DFT results

1. MoTi in contact with HfO2: r2SCAN with HSE06 band edges (remark: a learned potential made the glass; doubtful) hole barrier height 4.18 eV
2. V8W (space group #139), manganese-on-vanadium substitution (Mn_V) (14-fold site), 1 in 24: r2SCAN+rVV10 substitutional energy -0.29 eV
3. ScZnIn (space group #189), spin-orbit: if heavy: phonons alone in r2SCAN, at 300 K phonon-limited electrical resistivity at room temperature 46.50 μΩ·cm, electron MFP at room temperature (r²SCAN, incl. SOC correction if any) 3.6 nm
4. AgGe2As3 (space group Cc): r2SCAN (remark: metallic, and in good metals electrons carry most of the heat) Pugh's ductility index (B/G) 2.22, longitudinal sound velocity 4.30 km s⁻¹, transverse speed of sound 2.28 km s⁻¹, Debye-averaged speed of sound 2.55 km s⁻¹, characteristic Debye temperature Θ 263 K, κL,min 0.59 W m-1 K-1
5. Sr2CaZn9 (space group #166): r2SCAN volume-normalised absorption cross-section of a small spherical particle in water over 400–700 nm 22 μm²/μm³, volume-normalised absorption cross-section of a small spherical particle in water over 700–1350 nm 2.7 μm²/μm³
6. TiNbMoCu (space group #47): vdW-DF2 electronic DOS in a window of about ±0.4 eV centered on the Fermi energy 0.965 states/eV per atom
7. Y2SeF4 (space group R-3m): HSE06 theoretical band gap 4.26 eV
8. PbFeO(BO3) (space group #62): r2SCAN theoretical smallest valence-to-conduction band separation at the same k-point 1.59 eV
9. Co4PtIn5 (space group #123): r2SCAN minimum Co–In interatomic distance 2.70 Å, minimum Pt–In interatomic distance 2.83 Å
10. LaTiSbO6 (space group P-31c), (0001) surface, ending in half a plane of La over 3 O: r2SCAN ESS − EV (filled surface states) 0.15 eV, direction-averaged surface stress (tensile positive) -1.7 N/m
11. CoTiI6 (space group C2/m): r2SCAN+U+rVV10 shifted to the HSE06 gap theoretical onset–gap separation (E_onset − E_gap) 0.19 eV, photon energy hν at the 10 per micron onset of direct absorption 1.99 eV, optical absorption coefficient for vertical transitions at a wavelength of 589 nm 24 per μm, limiting efficiency of a 0.5-micrometre-thick solar cell based on the direct absorption spectrum 23.7 %
12. Ca4O3 (space group #47): r2SCAN density ρ 2.85 g/cc, decomposition energy ΔEd (compound minus competing phases) 36 meV per atom, cohesion energy 5.13 eV/atom, total density of states (TDOS) at EF 0.14 per eV per atom